First-principles data

[HSE] Sr2Cu2ZnO2S2 [I4/mmm], (103) surface, ending in half a plane of ZnO over Sr, from the bulk band edges: surface ionization energy = 3.97 eV
[r²SCAN] copper(I) sulfide [P4_32_12], (102) surface plane: surface energy = 0.37 J/m²
[r²SCAN+rVV10 with HSE06 band edges] interface between Sn(100) and LaPO4(010): electron barrier = 3.36 eV
[r²SCAN] Na2HPO3 [P21/c]: vibrational free energy (50 K) = 100 meV/atom, vibrational free energy (100 K) = 99 meV/atom, vibrational free energy (200 K) = 89 meV/atom, vibrational free energy (298 K) = 72 meV/atom, vibrational free energy (600 K) = -11 meV/atom, vibrational free energy (1000 K) = -171 meV/atom
[r²SCAN] Cr3C2N [P-62m], (10-10) surface, no spin: surface energy = 3.64 J/m²
[r²SCAN] AcCdSbO [P4/nmm]: electrons per atom (filled shells, Ac 6d) = 1.3, band centre from the valence band top (filled shells, Ac 6d) = -3.98 eV, electrons per atom (filled shells, Ac 5f) = 0.4, band centre from the valence band top (filled shells, Ac 5f) = -3.41 eV, electrons per atom (filled shells, Cd 4d) = 10, band centre from the valence band top (filled shells, Cd 4d) = -9.35 eV
[r²SCAN] wurtzite-derived Zn2PN3: mean electron effective mass = 0.34 electron masses
[HSE06 + spin-orbit coupling] PtSnS4 [P2/m]: undoped Seebeck coefficient (900 K) = -154 μV/K
[vdW-DF-C09] La2Ir3Ni [R-3m]: calculated band gap = 0.00 eV
[PET-OMat-S (machine-learned potential)] CaLa2Au6 [P6/mmm]: bulk modulus = 63 GPa
[r²SCAN+U] SrNpHfO6 [P-31c]: net magnetic moment = 0.11 μB per atom
[PET-OMat-S (machine-learned potential)] TiTaNi2Si2 [Amm2], (010) surface plane, thickness t = 7.9 Å: surface energy = 2.01 J/m²
[GGA-PBEsol] Au3Cu8 [C2/m]: volume = 13.0 Å³ per atom
[GGA-PBEsol] Cr3Re4 [I4/mmm]: volume = 13.2 Å³ per atom
[HSE06 + spin-orbit coupling] ottemannite tin sesquisulfide [Pnma], holes: Seebeck coefficient at 900 K (doping 1e+18 per cm³) = 628 μV/K, Seebeck coefficient at 900 K (doping 1e+19 per cm³) = 462 μV/K, Seebeck coefficient at 900 K (doping 1e+20 per cm³) = 265 μV/K, Seebeck coefficient at 900 K (doping 1e+21 per cm³) = 81 μV/K
[r²SCAN] CrAl [Pm-3m] (remark: not the ground state): density = 4.710 g/cm³, mean distance to the nearest neighbour = 2.625 Å, lattice constant a = 3.031 Å, mean distance from the Cr site to its 12 nearest neighbours = 2.760 Å
[r²SCAN] ErPdSi [Pmmn]: elastic constant (C11) = 230 GPa, elastic constant (C12) = 63.6 GPa, elastic constant (C13) = 112 GPa, elastic constant (C22) = 188 GPa, elastic constant (C23) = 79.9 GPa, elastic constant (C33) = 210 GPa
[HSE] zirconium silicate [I4_1/amd], La_Zr-V_O: binding energy (positive if they attract) (Fermi level at the valence band's top) = 0.69 eV, binding energy (positive if they attract) (Fermi level at mid-gap) = 1.18 eV, binding energy (positive if they attract) (Fermi level at the host's own trapped electron's level) = -0.21 eV, binding energy (positive if they attract) (between neutral defects) = 3.48 eV
[r²SCAN] Y5Ga2B8 [P4/mbm]: field gradient Vzz (Ga) = -3.55 ×10²¹ V/m², field gradient's asymmetry (Ga) = 0.99, quadrupole coupling size (Ga) = 14.7 MHz, highest NQR line (Ga) = 8.45 MHz
[r²SCAN+rVV10] Al2Te5 [I4/m], at 300 K: lattice thermal conductivity within one 100 nm grain (a) = 1.6 W/(m K), lattice thermal conductivity within one 100 nm grain (b) = 1.6 W/(m K), lattice thermal conductivity within one 100 nm grain (c) = 2.5 W/(m K)
[r²SCAN] Sr2Pt3ZnSi4 [P-4m2]: reflectance (450 nm) = 46 %, reflectance (550 nm) = 53 %, reflectance (633 nm) = 62 %, reflectance (650 nm) = 62 %
[HSE] BaScAl [I4/mmm]: lowest optical phonon at the zone centre (negative if imaginary) = 73.75 cm⁻¹
[r²SCAN] Y3AgAu2In3 [P-62m]: colour CIELAB (L*) = 78, colour CIELAB (a*) = 6, colour CIELAB (b*) = 5, colour CIELAB (C*) = 8
[GGA-PBEsol] Hg2Mg4S3Se3 [P3m1] (remark: doubtful): mean electronic relative permittivity = 6.345, long-wavelength refractive index (mean over directions) = 2.519